{"formula": "Co2F15Sc3", "sg": "P2/m", "xc": "r2SCAN+U", "maximum local magnetic moment [Bohr magnetons]": 3.15, "volume magnetization μ0M [T]": 0.00, "energy of the lowest non-ferromagnetic order relative to the ferromagnetic state [meV per magnetic atom]": -68}
{"formula": "AsCaCs", "sg": "P4/nmm", "xc": "perturbation theory for the dielectric response (r2SCAN)", "clamped-ion dielectric constant ε∞ for polaron modeling": 5.47}